Within r2SCAN + spin-orbit coupling, LiInW2O8 (No. 15) is found to have a spin-splitting energy ΔE (VB) of 0.00 meV, a spin-splitting parameter α of the valence band of 0.00 eV Å, a conduction-band spin splitting Δc of 0.00 meV and a spin-splitting coefficient α for conduction electrons of 0.00 eV Å. Within PBE0, a Zr-for-Ga substitution next to a N-for-O substitution (Zr_Ga–N_O) in β-Ga2O3 (remark: N_O–Zr_Ga(+5) may not be converged; the host may rearrange around N_O–Zr_Ga(+5)) is found to have a pair binding energy (positive means attraction) for (N_O–Zr_Ga)[5+] formed from N_O[4+] + Zr_Ga[+] of -2.38 eV. VSiC2 (No. 156) (+1% [11-20] uniaxial strain, lateral dimensions fixed) was studied in HSE12s, where its N(E) within ~0.4 eV of EF equals 0.220 states/eV per atom. A N-for-O substitution (N_O) in Ca2MgO3 (No. 164) (Wyckoff 2d, x = 1/3, y = 2/3, z = 0.85) was studied in r2SCAN with HSE06 band edges, where its ZPL position for electron capture by a center of charge 0 equals 3.24 eV, its relaxation energy E_rel (electron capture, initial charge 0) equals 1.10 eV, its mean phonon energy ħω for electron capture at q = 0 equals 59 meV, its lower-bound estimate of the Huang–Rhys parameter S for electron trapping in charge state 0 equals 18.6, its classical barrier height Eb for radiationless electron capture at defect charge 0 equals 1.04 eV and its PL peak position for radiative electron capture by the 0 charge state equals 2.14 eV. LiPt(SO4)2 (C2/m) was studied in r2SCAN shifted to the HSE06 gap, where its long-wavelength refractive index equals 1.87, its optical dielectric constant equals 3.50, its real part of the complex refractive index at 589 nm equals 1.94, its optical birefringence (λ → ∞) equals 0.069, its birefringence at a wavelength of 589 nm equals 0.093 and its direct absorption onset at α = 1 μm⁻¹ equals 2.85 eV. MgCr2V2S8 (No. 44) was studied in r2SCAN meta-GGA, where its shear modulus of elasticity equals 26.9 GPa, its modulus of elasticity in tension equals 71.1 GPa, its Poisson's ratio σ equals 0.32, its theoretical density equals 3.31 g/cm^3, its bulk modulus of elasticity equals 66.5 GPa and its A^U equals 0.55. Within r2SCAN meta-GGA, CaCu2Si8O20 (No. 114) is found to have a VB1–VB2 splitting of 0.00 eV. Zn vacancy in AgZnPO4 (P21) (site 2a at 0.48 0.69 0.17) was studied in r2SCAN with HSE06 band edges (remark: further charges may be stable), where its number of unpaired electrons (q = -1) equals 1 and its number of unpaired electrons (q = -2) equals 0.00. Within HSE06 hybrid DFT, KCuNpS3 (No. 63) is found to have a calculated min. direct gap of 2.00 eV. SbAsO4 (No. 15) was studied in HSE06 hybrid DFT, where its calculated E_gap equals 3.51 eV. A Fe-for-vanadium substitution (Fe_V) in rutile VO2 (substituted fraction x = 1/8) was studied in DFT (PBEsol) (remark: doubtful), where its N(E) within ~0.4 eV of EF equals 0.522 states/eV per atom, its spin polarization around the Fermi energy equals 55.71 %, its net spin magnetization integrated over the cell equals 3.973 μB and its maximum spin magnetic moment on a single atom equals 0.693 μB. Within HSE06 + spin-orbit coupling, p-type carriers in stibioclaudetite (SbAsO3) is found to have a Seebeck coefficient at 300 K and a carrier concentration of 1e+18 cm⁻³ of 716 μV/K, a Seebeck coefficient at 300 K and a carrier concentration of 1e+19 cm⁻³ of 518 μV/K, a Seebeck coefficient at 300 K and a carrier concentration of 1e+20 cm⁻³ of 320 μV/K and a Seebeck coefficient at 300 K and a carrier concentration of 1e+21 cm⁻³ of 128 μV/K.